formula & space group & system & functional & remark & result & observed \\
\hline
PtBaTe₂ & P4/mbm & - & DFT (r2SCAN) & - & theoretical band gap 0.72 eV & - \\
CdBeGe₂P₄ & I4̄ & negative charge carriers (e⁻) & r2SCAN + SOC & - & Seebeck coefficient at 600 K (doping 1e+18 per cm³) -554 μV/K; Seebeck coefficient at 600 K (doping 1e+19 per cm³) -360 μV/K; Seebeck coefficient at 600 K (doping 1e+20 per cm³) -197 μV/K; Seebeck coefficient at 600 K (doping 1e+21 per cm³) -109 μV/K & - \\
Fe₂Y₂Ba₄O₁₁ & Pmc2₁ & - & r2SCAN+U & - & hole mass (along a) 2.5 m_e; hole mass (along c) 2.7 m_e; hole mass (along b) 5.3 m_e & - \\
BOYS & R3̄ & 300 K & DFT (r2SCAN) & - & lattice thermal conductivity (a) 0.99 W/(m K); lattice thermal conductivity (b) 0.99 W/(m K); lattice thermal conductivity (c) 1.3 W/(m K) & thermal conductivity 1.4 W/(m K) (undoped host) \\
TaWO5 & C2/c & - & HSE06, on the structure from r2SCAN+U, of the electrons alone, at long wavelengths & - & birefringence 0.331; refractive index 2.345 & - \\
Al₂Co₃Ge & Cmmm & - & hybrid DFT (HSE06) & - & density of states within about 0.2 eV of the Fermi level 0.246 states/eV per atom; spin polarisation near the Fermi level 7.43 %; largest spin moment on one atom 0.946 μB & - \\
AgErGe & P6̄2m & - & r2SCAN + SOC & The undoped crystal's own electrons and holes change the coefficient by 10 μV/K or more up to 10²⁰ per cm³ at 300 K, up to 10²¹ at 600 K and up to 10²¹ at 900 K, and the second set's often at heavier doping and lower temperature too. Those values, of which some even have their sign reversed, hang on the overlap, and on giving electrons and holes the same relaxation time. r2SCAN can close a real gap. In the DFT code and without spin-orbit coupling, HSE06 gives these bands no gap & undoped Seebeck coefficient (300 K) -17 μV/K; undoped Seebeck coefficient (600 K) -15 μV/K; undoped Seebeck coefficient (900 K) -8 μV/K & - \\
Cd₇S₄TeSe₂ & Cm & - & hybrid DFT (HSE06) & - & highest zone-centre vibration of the computed cell 285.2 cm⁻¹; energy of mixing from Cd7S4Se3 and Cd7S4Te3 in the Imm2 structure 1.677 meV/atom & - \\
P42/nmc ZrO2(101) on P63/mmc BN(0001) & - & - & r2SCAN+rVV10 & - & work of separation 0.427 J/m²; shortest distance across 1.53 Å; interface dipole -0.323 eV & - \\
EuV₂O₉I & Pbcm & - & DFT (r2SCAN) & - & field gradient Vzz (I) -52.7 ×10²¹ V/m²; field gradient's asymmetry (I) 0.07; quadrupole coupling size (I) 877 MHz; highest NQR line (I) 263 MHz & - \\
HfCuO₃ & P2₁/c & - & r2SCAN+U & - & bulk modulus 188 GPa & - \\
suolunite (Ca2Si2O5(OH)2·H2O) & Fdd2 & at 300 K & DFT (r2SCAN) & - & frequency below which heat is carried in 100 nm grains (90%) 255 cm-1 & - \\
In(101) on Si2N2O(010) (sinoite structure) & - & - & r2SCAN+rVV10 & - & spacing 2.28 Å & - \\
B2 RuSc & Pm3̄m & - & G0W0@r2SCAN & - & lifetime of electrons at 2 eV by G0W0 9.7 fs; inelastic mean free path of electrons at 2 eV by G0W0 4.4 nm; inelastic mean free path of electrons at 5 eV by G0W0 1.1 nm; lifetime of holes at 2 eV by G0W0 3.1 fs; inelastic mean free path of holes at 2 eV by G0W0 0.9 nm & - \\
C10H18CoN2O8 & P21/c & - & r2SCAN+rVV10 shifted to the HSE06 gap & - & onset of direct absorption at 1 per μm 4.33 eV; theoretical onset above band gap 0.33 eV; onset of direct absorption at 10 per μm 5.28 eV; direct absorption at 589 nm 0.00 per μm; efficiency of an ideal solar cell 0.5 μm thick by direct absorption 0.0 % & - \\
Hf₂KN₃(0001) surface & P6₃/mmc & - & DFT (r2SCAN) & may be polar & surface energy 2.10 J/m² & - \\
Mo₁₁W & Immm & - & DFT (r2SCAN) & - & mean interband ε2 from 800 to 2500 nm 19 & - \\
GaBiSO₆ & P312 & - & r2SCAN+D3(BJ) & - & hole mass (harmonic mean over directions) 0.606 m_e & - \\
NaKRbSb & P3̄m1 & - & PET-MAD-S 1.6+D3(BJ) (machine-learned potential) & - & shear modulus (Hill average) 10.44 GPa; Young's modulus (Hill average) 25.13 GPa; elastic constant C11 30.88 GPa; elastic constant C12 7.46 GPa; elastic constant C13 6.13 GPa; elastic constant C33 26.33 GPa & - \\
ThCu₂Br₆ & P3̄1m & - & SCAN & - & theoretical band gap 2.41 eV & - \\
cesium 5-azidotetrazolate(110) surface & P2₁2₁2₁ & N termination above N (out of CsN), 2 N (out of CN₄), 2 N (out of 3 N), C, CsN, N (out of 3 N), CN₂ (out of CN₄), Cs (out of CsN), N and N, from the bulk band edges & DFT (r2SCAN) & - & surface ionization energy 6.10 eV & - \\
Zr₃Ni₂B₂N₃ & I4/mmm & - & DFT (r2SCAN) & - & mean Bader charge (Ni) -0.24 e; mean Bader charge (Zr) 2.03 e; mean Bader charge (B) 0.28 e; mean Bader charge (N) -2.05 e & - \\
Pd₉V₂Hf & P4/mmm & - & DFT (r2SCAN) & - & mean Bader basin volume (Hf) 12.2 Å³; mean Bader basin volume (V) 10.4 Å³; mean Bader basin volume (Pd) 16.4 Å³ & - \\
iridium(III) selenide & R3̄c & - & r2SCAN + SOC & The undoped crystal's own electrons and holes change the coefficient by 10 μV/K or more up to 10¹⁸ per cm³ at 600 K and up to 10¹⁹ at 900 K, and the second set's often at heavier doping and lower temperature too. Those values hang on the gap, and on giving electrons and holes the same relaxation time. r2SCAN usually makes a gap too narrow. HSE06 gives these bands a gap of 1.07 eV & undoped conductivity over relaxation time (300 K) 6.6e-05 ×10¹⁸ per Ω m s; undoped conductivity over relaxation time (600 K) 0.037 ×10¹⁸ per Ω m s; undoped conductivity over relaxation time (900 K) 0.45 ×10¹⁸ per Ω m s & - \\